Calculated properties

Within r2SCAN meta-GGA, Pd3AuGa in P-1, no. 2 is found to have a unit-cell volume (10 atoms) of 153.9 Å³.